Computed values

LiLaGe2 (Pnma) by r²SCAN -> hull distance 0.0 meV per atom, crystal binding energy relative to isolated atoms 4.10 eV atom⁻¹, total DOS at the Fermi energy 0.24 per eV per atom, unenhanced Sommerfeld coefficient γ 2.28 mJ/(mol K²), ρ 5.58 g/cm3
Hf2TiS4 (C2/m) by r²SCAN -> hull distance 55 meV per atom, crystal binding energy relative to isolated atoms 5.85 eV atom⁻¹, total DOS at the Fermi energy 0.35 per eV per atom, unenhanced Sommerfeld coefficient γ 5.81 mJ/(mol K²), ρ 6.68 g/cm3, ΔHf (incl. SOC) -1.674 eV atom⁻¹